Computed values

[PBEsol] phase III potassium nitrate (remark: doubtful): direction-averaged hole mass m_h (harmonic mean) = 3.400 m₀
[PBEsol] ScSF [P4/nmm]: direction-averaged hole mass m_h (harmonic mean) = 0.495 m₀
[r2SCAN+D3(BJ)] Ga5Al3TeSe7 [P3m1]: direction-averaged hole mass m_h (harmonic mean) = 0.279 m₀
[r2SCAN] RbAgC2N2 [R-3m]: direction-averaged hole mass m_h (harmonic mean) = 3.424 m₀, median of the energy distribution of optical transitions = 9.157 eV
[LDA] Al2AsP [R3m]: direction-averaged hole mass m_h (harmonic mean) = 0.309 m₀
[mBEEF] Rb2Li2MgZnSe4 [C222] (remark: doubtful): direction-averaged hole mass m_h (harmonic mean) = 1.250 m₀
[r2SCAN] Th4N4ClF3 [Cm]: direction-averaged hole mass m_h (harmonic mean) = 1.101 m₀, largest normal-mode wavenumber at the simulation cell's Brillouin-zone center = 635.1 cm⁻¹
[r2SCAN] SrLa2SnO6 [R3]: direction-averaged hole mass m_h (harmonic mean) = 1.637 m₀
[LDA] Al8PAs5Sb2 [R3m]: direction-averaged hole mass m_h (harmonic mean) = 0.299 m₀
[PBEsol] SiGeO4 [I-4], under +5.4% shear between [100] and [001] (remark: doubtful: two programs disagree under PBEsol): direction-averaged hole mass m_h (harmonic mean) = 3.999 m₀
[MS2] thallium hexachlorostannate (Tl2SnCl6) [Fm-3m] (remark: doubtful): direction-averaged hole mass m_h (harmonic mean) = 1.319 m₀
[rVV10] Ge2H6O2S [Cmcm] (remark: doubtful): direction-averaged hole mass m_h (harmonic mean) = 1.184 m₀